compound; space group; method; result
hafnium titanium tin boride (Hf₃Ti₂SnB₈); P3m1, no. 156; PBEsol; "unit cell volume 150.1 Å³; number of atoms in the cell 14"
CsCl-type RhIn; -; WC; "unit cell volume 32.54 Å³; number of atoms in the cell 2; volume per atom 16.27 Å³"
lithium mercury bromide (Li₂HgBr₄); Fmm2, no. 42; r2SCAN; "unit cell volume 819.4 Å³; number of atoms in the cell 28"
BeZnGe₂As₄; I4̄2m, no. 121; r2SCAN; "unit cell volume (Z = 2) 336.8 Å³; volume per atom 21.05 Å³"